compound	space group	theory	remark	result
Al2 As3 Ga1	I-4m2, tetragonal	GGA-PBE	-	cell volume V 283.8 Å³; number of formula units Z 2
D019 WCo3	P63/mmc	GGA-PBEsol	-	cell volume V 89.18 Å³; number of atoms in the cell 8
bismuthinite (Bi2S3)	Pnma	vdW-DF-cx	-	cell volume V 486.8 Å³; number of atoms in the cell 20
Ca2 K1 O6 Os1	Fm-3m, cubic	GGA-PBE	-	cell volume V 612.6 Å³; number of formula units Z 4
O3 Pb1 Ru1	Imma, orthorhombic	GGA-PBE	-	cell volume V 252.7 Å³; number of formula units Z 4; volume per atom 12.64 Å³
Cs1 O8 Re2 V1	P-3m1, trigonal	PBE+U	-	cell volume V 247.2 Å³; number of atoms in the cell 12
magnesium orthoborate (Mg3(BO3)2)	Pnnm, orthorhombic	HSE	-	cell volume V 204.2 Å³; number of formula units Z 2
Cs4 O4 Pb1	Cmcm, orthorhombic	r²SCAN	-	cell volume V (36 atoms) 978.5 Å³; volume per atom 27.18 Å³
Ge2 Lu1	I41/amd, tetragonal	r²SCAN	-	cell volume V 482.2 Å³; number of formula units Z 8
Ba1 Os1 P2 Rh1	I-4m2, tetragonal	r²SCAN	-	cell volume V (10 atoms) 200.7 Å³; volume per atom 20.07 Å³
orthorhombic Ca2Si	Pnma	PET-OMAD-S (machine-learned potential)	-	cell volume V 318.2 Å³; number of atoms in the cell 12; volume per atom 26.52 Å³
Bi1 Sb1 Sn1 Zn1	R3m, rhombohedral	GGA-PBEsol	-	cell volume V (hexagonal axes, Z = 3) 389.7 Å³
La4I9Br3	Pmm2	r2SCAN+rVV10	-	cell volume V 601.1 Å³; number of formula units Z 1
Ni1 P2 W1	P63/mmc, hexagonal	r²SCAN	-	cell volume V 107.4 Å³; number of formula units Z 2
Rb3 Sc1 Te3	C2/m, monoclinic	r²SCAN	-	cell volume V 1296 Å³; number of atoms in the cell 28; volume per atom 46.27 Å³
Au3 Ti1	I4/mmm, tetragonal	EAM (force field)	doubtful: it relaxed to a cell whose proportions differ from the given one's by over 8%	cell volume V 140.1 Å³; number of formula units Z 2